formula	symmetry	theory	remark	result
DyRbSe2	No. 166	r²SCAN	4f moments left out	net magnetic moment 0.00 μB/formula unit
AlKSiAs2	No. 186	r²SCAN+rVV10	-	net moment 0.00 μB per formula unit
NbMgLi3O5	No. 8	r²SCAN+U	-	total spin moment 0.00 μB/formula unit
Ca5Si2O8(SO4)	Pnma	r²SCAN	-	magnetic moment per formula unit 0.00 μB